Simulation summary

When chlorargyrite (AgCl) is calculated with r²SCAN, the unit cell volume is 170.6 Å³ and the number of atoms in the cell is 8.

We ran SevenNet-0+D3(BJ) (machine-learned potential) on monoclinic Pd2GeO6 (space group C2/m, #12) and found that its volume of the unit cell (Z = 2) is 224.8 Å³.

We ran optB88-vdW on rhombohedral CaBi2ZrO6 (space group R-3, #148) and found that its unit cell volume (hexagonal axes) is 461.0 Å³ and its number of formula units Z is 3.

We ran HSE06+D3 on rhombohedral BiGeSe3 (space group R-3, #148) and found that its unit cell volume (hexagonal axes) is 787.2 Å³ and its number of atoms in the cell is 30.

When La2YAlO6 (space group Amm2) is calculated with revPBE, the unit cell volume is 295.6 Å³, the number of atoms in the cell is 20 and the volume per atom is 14.78 Å³.

We ran GGA-PBEsol on alpha-quartz BeF2 and found that its unit-cell volume (Z = 3) is 103.6 Å³ and its volume per atom is 11.51 Å³.

When monoclinic Cu2ReBr6 (space group P21/c, #14) is calculated with r²SCAN+rVV10, the volume of the conventional unit cell is 444.6 Å³ and the number of atoms in the cell is 18.

We ran DFT-LDA on Ba4TeSe3 (space group Pm-3m) and found that its conventional cell volume (8 atoms) is 289.2 Å³.

We ran PET-OMat-S (machine-learned potential) on tetragonal EuGa4 (space group I4/mmm, #139) and found that its unit cell volume (Z = 2) is 209.5 Å³.

We ran MACE-MPA-0 (machine-learned potential) on orthorhombic LuZrNO2 (space group Imma, #74) and found that its unit cell volume is 264.2 Å³ and its number of atoms in the cell is 20.

When orthorhombic PbPtTe (space group Pca21, #29) is calculated with r²SCAN+rVV10, the unit cell volume is 291.6 Å³ and the number of atoms in the cell is 12.

We ran r²SCAN on tetragonal Sc2SbO2 (space group I4/mmm, #139) and found that its unit cell volume (Z = 2) is 165.4 Å³.

When hexagonal CsMgBr3 (space group P63/mmc, #194) is calculated with HSEsol, the cell volume (Z = 2) is 322.6 Å³.

We ran rVV10 on orthorhombic PbMnCl6 (space group Pmma, #51) and found that its conventional cell volume is 427.0 Å³, its number of formula units Z is 2 and its volume per atom is 26.69 Å³.

When CeCmO4 (space group P4/nmm) is calculated with r²SCAN, the unit cell volume (12 atoms) is 159.7 Å³.

When rhombohedral CdO (space group R3m, #160) is calculated with DFT-LDA, the unit cell volume (hexagonal axes) is 285.2 Å³ and the number of atoms in the cell is 18.

When orthorhombic BSe (space group Fmm2, #42) is calculated with r²SCAN+rVV10, the unit cell volume (Z = 8) is 264.0 Å³.

We ran r²SCAN on monoclinic Ca2(Cl2)(SO4)2 (space group C2/m, #12) and found that its cell volume V (28 atoms) is 444.1 Å³.

When monoclinic BiSbSe3 (space group Cm, #8) is calculated with PBE+D3(BJ), the unit cell volume (Z = 4) is 535.8 Å³.

When orthorhombic ordered Zr0.5Ti0.5GeO4 (space group Immm, #71) is calculated with DFT-LDA, the unit cell volume is 245.4 Å³ and the number of atoms in the cell is 24.

When rhombohedral Y2O3 (space group R-3c, #167) is calculated with PET-OMat-S (machine-learned potential), the cell volume V (hexagonal axes, 30 atoms) is 442.5 Å³.

When tetragonal PdNiSn2 (space group P4mm, #99) is calculated with SevenNet-l3i5 (machine-learned potential), the unit cell volume (Z = 1) is 73.81 Å³.

When rhombohedral Ti2Pd2GeSi (space group R3m, #160) is calculated with HSE, the conventional cell volume (hexagonal axes) is 604.1 Å³ and the number of formula units Z is 6.

When monoclinic Ti3B2O (space group C2/m, #12) is calculated with GGA-PBEsol, the conventional cell volume is 252.6 Å³ and the number of formula units Z is 4.

We ran r²SCAN on trigonal Rb2ZnCuCl6 (space group P-3m1, #164) and found that its unit cell volume is 252.3 Å³ and its number of atoms in the cell is 10.

We ran PET-OMAD-S (machine-learned potential) on orthorhombic Al2Cu (space group Immm, #71) and found that its volume of the unit cell (6 atoms) is 85.13 Å³.

When Na3LiSi3B9 (space group R-3m) is calculated with r²SCAN+rVV10, the unit cell volume (hexagonal axes) is 1210 Å³ and the number of formula units Z is 6.

When rhombohedral Zr2Cu2Zn15 (space group R-3m, #166) is calculated with r²SCAN, the volume of the unit cell (hexagonal axes) is 821.4 Å³, the number of formula units Z is 3 and the volume per atom is 14.41 Å³.

When tetragonal ScGaSn2 (space group P4/mmm, #123) is calculated with r²SCAN, the unit-cell volume (4 atoms) is 87.96 Å³.

We ran r²SCAN on tetragonal CrFeNi2 (space group I4/mmm, #139) and found that its cell volume (8 atoms) is 91.36 Å³ and its volume per atom is 11.42 Å³.

We ran r²SCAN on trigonal InGeTaO6 (space group P312, #149) and found that its unit-cell volume is 102.3 Å³ and its number of atoms in the cell is 9.

When hexagonal SmTe (space group P63/mmc, #194) is calculated with DFT-LDA, the volume of the conventional unit cell is 127.0 Å³, the number of formula units Z is 2 and the volume per atom is 31.75 Å³.